Simulation summary

Crystal	Space group	Functional	Result
LaSnB12	#225	DFT (r2SCAN)	energy above hull 115 meV/atom; cohesive energy 6.02 eV/atom; states at Fermi level 0.08 per eV per atom; unenhanced Sommerfeld coefficient 2.8 mJ/(mol K²); density 4.43 g/cm³; formation energy with spin-orbit coupling -0.197 eV/atom
NaTl2NpTe4	P2/m	r2SCAN+rVV10	energy above hull 86 meV/atom; cohesive energy 3.32 eV/atom; unenhanced Sommerfeld coefficient 7.12 mJ/(mol K²); density 7.28 g/cm³
KAgCrBr6	#149	r2SCAN+U+rVV10	energy above hull 81 meV/atom; states at Fermi level 0.81 per eV per atom; unenhanced Sommerfeld coefficient 17.28 mJ/(mol K²); density 4.06 g/cm³
YAg3	#139	DFT (r2SCAN)	energy above hull 52 meV/atom; cohesive energy 3.39 eV/atom; states at Fermi level 0.51 per eV per atom; unenhanced Sommerfeld coefficient 4.76 mJ/(mol K²); density 8.51 g/cm³
YSnSe	#129	r2SCAN+rVV10	energy above hull 33 meV/atom; cohesive energy 4.92 eV/atom; states at Fermi level 0.36 per eV per atom; unenhanced Sommerfeld coefficient 2.58 mJ/(mol K²); density 6.33 g/cm³; formation energy with spin-orbit coupling -1.420 eV/atom
Y5Ru2	#15	DFT (r2SCAN)	energy above hull 0.0 meV/atom; cohesive energy 5.06 eV/atom; states at Fermi level 0.77 per eV per atom; unenhanced Sommerfeld coefficient 12.81 mJ/(mol K²); density 5.88 g/cm³
Li3MnPu2S6	#12	DFT (r2SCAN)	energy above hull 14 meV/atom; cohesive energy 4.34 eV/atom; states at Fermi level 0.48 per eV per atom; unenhanced Sommerfeld coefficient 13.6 mJ/(mol K²); density 5.28 g/cm³; formation energy with spin-orbit coupling -1.661 eV/atom
Sc3RuIr2	P-3m1	DFT (r2SCAN)	energy above hull 0.0 meV/atom; cohesive energy 6.42 eV/atom; states at Fermi level 0.39 per eV per atom; unenhanced Sommerfeld coefficient 5.58 mJ/(mol K²); density 10.45 g/cm³; formation energy with spin-orbit coupling -0.972 eV/atom
NaRhUSe3	#63	DFT (r2SCAN)	energy above hull 108 meV/atom; cohesive energy 4.41 eV/atom; states at Fermi level 0.39 per eV per atom; unenhanced Sommerfeld coefficient 5.46 mJ/(mol K²); density 7.06 g/cm³; formation energy with spin-orbit coupling -1.162 eV/atom
ZrTi3Ni12	P4/mmm	DFT (r2SCAN)	energy above hull 31 meV/atom; cohesive energy 5.15 eV/atom; states at Fermi level 0.19 per eV per atom; unenhanced Sommerfeld coefficient 7.2 mJ/(mol K²); density 8.29 g/cm³
CoNi2Pt4Cu	P4mm	DFT (r2SCAN)	energy above hull 6 meV/atom; cohesive energy 5.23 eV/atom; states at Fermi level 0.82 per eV per atom; unenhanced Sommerfeld coefficient 15.52 mJ/(mol K²); density 15.96 g/cm³; formation energy with spin-orbit coupling -0.135 eV/atom
Ba6Zn2P	P21/c	DFT (r2SCAN)	energy above hull 59 meV/atom; cohesive energy 2.45 eV/atom; states at Fermi level 0.69 per eV per atom; unenhanced Sommerfeld coefficient 14.67 mJ/(mol K²); density 3.85 g/cm³
Zr4NbTe4	#87	DFT (r2SCAN)	energy above hull 0.0 meV/atom; cohesive energy 5.18 eV/atom; states at Fermi level 0.46 per eV per atom; unenhanced Sommerfeld coefficient 9.72 mJ/(mol K²); density 7.18 g/cm³; formation energy with spin-orbit coupling -0.918 eV/atom
Ba2Au2In	#65	DFT (r2SCAN)	energy above hull 30 meV/atom; cohesive energy 3.39 eV/atom; states at Fermi level 0.63 per eV per atom; unenhanced Sommerfeld coefficient 7.40 mJ/(mol K²); density 8.19 g/cm³; formation energy with spin-orbit coupling -0.718 eV/atom
Y3CoSi2	Pnma	DFT (r2SCAN)	energy above hull 13 meV/atom; cohesive energy 5.10 eV/atom; states at Fermi level 0.50 per eV per atom; unenhanced Sommerfeld coefficient 7.02 mJ/(mol K²); density 4.83 g/cm³
ZrTa4Mn5	P4/mmm	DFT (r2SCAN)	energy above hull 60 meV/atom; cohesive energy 5.44 eV/atom; states at Fermi level 0.36 per eV per atom; unenhanced Sommerfeld coefficient 8.5 mJ/(mol K²); density 12.52 g/cm³; formation energy with spin-orbit coupling -0.082 eV/atom